First-principles data

[r2SCAN+rVV10] La4Te7 [P-42m]: heat of formation = -1.74 eV per atom
[HSE06] In₄GeS₄ [Pa3̄]: calculated E_gap = 2.02 eV